Compound, Space group, Theory, Lattice specific heat at 298 K in the harmonic approximation (r2SCAN) [J/(mol K)]
Y8Al7SbO24, "P-1, No. 2", "r²SCAN, harmonic, at constant volume", 752